Bi1 Br2 I4 Tl3 [C2] was studied in r2SCAN+rVV10 shifted to the HSE06 gap, where its long-wavelength limit of the optical refractive index n_∞ equals 2.35, its electronic part of the relative permittivity (ε_el) equals 5.51, its refractive index n (λ = 589 nm) equals 2.55, its Δn(λ → ∞) equals 0.066, its optical birefringence at 589 nm equals 0.102 and its direct optical absorption onset E_onset at 1 μm⁻¹ equals 2.98 eV.

Within r2SCAN+rVV10 shifted to the HSE06 gap, MgCdTe2 [Amm2] is found to have a long-wavelength limit of the optical refractive index n_∞ of 2.48, an electronic part of the relative permittivity (ε_el) of 6.16, a refractive index n (λ = 589 nm) of 2.72, a Δn(λ → ∞) of 0.033, an optical birefringence at 589 nm of 0.038 and a direct optical absorption onset E_onset at 1 μm⁻¹ of 2.36 eV.